1. Bi$_{2}$CuZr$_{6}$ (P$\bar{6}$2m, #189), neutral Zr vacancy (VZr), Wyckoff 3f, x = 0.4, y = 0, z = 0, zirconium-rich growth conditions: DFT-r2SCAN unrelaxed formation energy E$_{f}$ 2.63 eV, total magnetic moment change ΔM 0.0 μ_B
2. TaN-terminated ε-TaN-structured TaN(11$\bar{2}$1) covered by Cu(001): r2SCAN+rVV10 ideal work of separation 2.59 J m-2, work of adhesion W$_{ad}$ (at most 2γ_metal) 2.59 J m-2, equilibrium contact angle 73.5 degrees, equilibrium interface separation d$_{eq}$ 1.96 angstrom